According to r²SCAN, YAG (YAG) has a depth of the self-trapped electron's level of 1.03 eV and an electron self-trapping energy of 0.25 eV.
At the r²SCAN level, PbCdUO6 (space group P312) shows a depth of the self-trapped electron's level of 0.81 eV and an electron self-trapping energy of 0.31 eV.